At the r²SCAN+rVV10 level, Si-N-C glass (27 at.% N and 10 at.% C, balance Si, 2.537 g/cm3) (remark: a learned potential made the glass; this method failed its lab check; its conductivities tend to be low) shows a κ_AF(600 K) of 0.981 W/m·K.

At the r²SCAN+rVV10 level, amorphous Ge73Ga18Ta9 oxide (remark: a learned potential made the glass; this method failed its lab check; its conductivities tend to be low) shows a κ_AF(100 K) of 0.348 W/m·K, a κ_AF(150 K) of 0.438 W/m·K, a κ_AF(200 K) of 0.493 W/m·K, a κ_AF(250 K) of 0.531 W/m·K, a κ_AF(400 K) of 0.596 W/m·K and a κ_AF(500 K) of 0.618 W/m·K.

According to r²SCAN+rVV10, amorphous B61H31N8 at 1.175 g/cm³ (remark: a learned potential made the glass; this method failed its lab check; its conductivities tend to be low) has a κ_AF(600 K) of 0.474 W/m·K.

According to r²SCAN+rVV10, Zn0.43Sn0.4Hf0.17O1.57 glass (remark: a learned potential made the glass; this method failed its lab check; its conductivities tend to be low) has a κ_AF(100 K) of 0.441 W/m·K, a κ_AF(150 K) of 0.586 W/m·K, a κ_AF(200 K) of 0.688 W/m·K, a κ_AF(250 K) of 0.760 W/m·K, a κ_AF(400 K) of 0.871 W/m·K and a κ_AF(500 K) of 0.905 W/m·K.

According to r²SCAN+rVV10, Te0.69Se0.18Ga0.13 glass (remark: a learned potential made the glass; this method failed its lab check; its conductivities tend to be low) has a κ_AF(100 K) of 0.131 W/m·K, a κ_AF(150 K) of 0.136 W/m·K, a κ_AF(200 K) of 0.138 W/m·K, a κ_AF(250 K) of 0.139 W/m·K, a κ_AF(400 K) of 0.140 W/m·K and a κ_AF(500 K) of 0.140 W/m·K.

At the r²SCAN+rVV10 level, B0.45Si0.32P0.23O1.89 glass (remark: a learned potential made the glass; the cells have voids; this method failed its lab check; its conductivities tend to be low) shows a κ_AF(100 K) of 0.352 W/m·K, a κ_AF(150 K) of 0.482 W/m·K, a κ_AF(200 K) of 0.579 W/m·K, a κ_AF(250 K) of 0.653 W/m·K, a κ_AF(400 K) of 0.799 W/m·K and a κ_AF(500 K) of 0.858 W/m·K.

At the r²SCAN+rVV10 level, Sn0.62Ga0.26W0.12O1.99 glass (remark: a learned potential made the glass; this method failed its lab check; its conductivities tend to be low) shows a κ_AF(600 K) of 0.821 W/m·K.

At the r²SCAN+rVV10 level, Ti0.61La0.39O1.8 glass (remark: a learned potential made the glass; this method failed its lab check; its conductivities tend to be low) shows a κ_AF(600 K) of 1.01 W/m·K.

At the r²SCAN+rVV10 level, Te0.6S0.32Ge0.08 glass (remark: a learned potential made the glass; this method failed its lab check; its conductivities tend to be low) shows a κ_AF(100 K) of 0.128 W/m·K, a κ_AF(150 K) of 0.133 W/m·K, a κ_AF(200 K) of 0.135 W/m·K, a κ_AF(250 K) of 0.137 W/m·K, a κ_AF(400 K) of 0.138 W/m·K and a κ_AF(500 K) of 0.138 W/m·K.

At the r²SCAN+rVV10 level, Si0.52Al0.3Y0.18O1.76 glass (remark: a learned potential made the glass; this method failed its lab check; its conductivities tend to be low) shows a κ_AF(600 K) of 1.09 W/m·K.

At the r²SCAN+rVV10 level, amorphous Hf64Si20Zr16 oxynitride with 12% N (remark: a learned potential made the glass; this method failed its lab check; its conductivities tend to be low) shows a κ_AF(100 K) of 0.371 W/m·K, a κ_AF(150 K) of 0.512 W/m·K, a κ_AF(200 K) of 0.619 W/m·K, a κ_AF(250 K) of 0.699 W/m·K, a κ_AF(400 K) of 0.831 W/m·K and a κ_AF(500 K) of 0.874 W/m·K.

According to r²SCAN+rVV10, Zr0.63Si0.31Hf0.06O2 glass (remark: a learned potential made the glass; this method failed its lab check; its conductivities tend to be low) has a κ_AF(100 K) of 0.411 W/m·K, a κ_AF(150 K) of 0.572 W/m·K, a κ_AF(200 K) of 0.686 W/m·K, a κ_AF(250 K) of 0.766 W/m·K, a κ_AF(400 K) of 0.898 W/m·K and a κ_AF(500 K) of 0.940 W/m·K.

According to r²SCAN+rVV10, Si0.69Ge0.31O2 glass (remark: a learned potential made the glass; this method failed its lab check; its conductivities tend to be low) has a κ_AF(100 K) of 0.422 W/m·K, a κ_AF(150 K) of 0.556 W/m·K, a κ_AF(200 K) of 0.642 W/m·K, a κ_AF(250 K) of 0.702 W/m·K, a κ_AF(400 K) of 0.809 W/m·K and a κ_AF(500 K) of 0.848 W/m·K.

At the r²SCAN+rVV10 level, C glass (3.4 g/cm3) (remark: a learned potential made the glass; the glass is under strong stress; this method failed its lab check; its conductivities tend to be low) shows a κ_AF(600 K) of 4.52 W/m·K.

At the r²SCAN+rVV10 level, amorphous Al60Mg33Si7 oxide (remark: a learned potential made the glass; this method failed its lab check; its conductivities tend to be low) shows a κ_AF(600 K) of 1.72 W/m·K.

At the r²SCAN+rVV10 level, Ti0.62Ge0.27Zr0.11O2 glass (remark: a learned potential made the glass; this method failed its lab check; its conductivities tend to be low) shows a κ_AF(600 K) of 1.25 W/m·K.

At the r²SCAN+rVV10 level, Sn0.73Al0.27O1.87 glass (remark: a learned potential made the glass; this method failed its lab check; its conductivities tend to be low) shows a κ_AF(100 K) of 0.422 W/m·K, a κ_AF(150 K) of 0.587 W/m·K, a κ_AF(200 K) of 0.708 W/m·K, a κ_AF(250 K) of 0.796 W/m·K, a κ_AF(400 K) of 0.940 W/m·K and a κ_AF(500 K) of 0.985 W/m·K.

According to r²SCAN+rVV10, amorphous Zn66Si22Ga12 oxide (remark: a learned potential made the glass; this method failed its lab check; its conductivities tend to be low) has a κ_AF(100 K) of 0.421 W/m·K, a κ_AF(150 K) of 0.532 W/m·K, a κ_AF(200 K) of 0.602 W/m·K, a κ_AF(250 K) of 0.649 W/m·K, a κ_AF(400 K) of 0.725 W/m·K and a κ_AF(500 K) of 0.749 W/m·K.

At the r²SCAN+rVV10 level, Si0.45Al0.41Zr0.14O1.79 glass (remark: a learned potential made the glass; this method failed its lab check; its conductivities tend to be low) shows a κ_AF(100 K) of 0.434 W/m·K, a κ_AF(150 K) of 0.622 W/m·K, a κ_AF(200 K) of 0.758 W/m·K, a κ_AF(250 K) of 0.857 W/m·K, a κ_AF(400 K) of 1.03 W/m·K and a κ_AF(500 K) of 1.09 W/m·K.

At the r²SCAN+rVV10 level, silicon aluminum oxynitride glass (Al/(Si+Al) = 0.27, N/(N+O) = 0.43) (remark: a learned potential made the glass; this method failed its lab check; its conductivities tend to be low) shows a κ_AF(600 K) of 1.53 W/m·K.

According to r²SCAN+rVV10, Y0.45Ta0.24Ti0.22Sc0.09O1.85 glass (remark: a learned potential made the glass; this method failed its lab check; its conductivities tend to be low) has a κ_AF(100 K) of 0.433 W/m·K, a κ_AF(150 K) of 0.606 W/m·K, a κ_AF(200 K) of 0.730 W/m·K, a κ_AF(250 K) of 0.818 W/m·K, a κ_AF(400 K) of 0.957 W/m·K and a κ_AF(500 K) of 1.00 W/m·K.

At the r²SCAN+rVV10 level, Se0.84As0.16 glass (remark: a learned potential made the glass; this method failed its lab check; its conductivities tend to be low) shows a κ_AF(100 K) of 0.130 W/m·K, a κ_AF(150 K) of 0.137 W/m·K, a κ_AF(200 K) of 0.139 W/m·K, a κ_AF(250 K) of 0.141 W/m·K, a κ_AF(400 K) of 0.142 W/m·K and a κ_AF(500 K) of 0.143 W/m·K.

According to r²SCAN+rVV10, B0.32Ge0.23Zr0.23Si0.22O1.84 glass (remark: a learned potential made the glass; this method failed its lab check; its conductivities tend to be low) has a κ_AF(600 K) of 0.697 W/m·K.

According to r²SCAN+rVV10, amorphous La53Ti47 oxide (remark: a learned potential made the glass; this method failed its lab check; its conductivities tend to be low) has a κ_AF(600 K) of 0.917 W/m·K.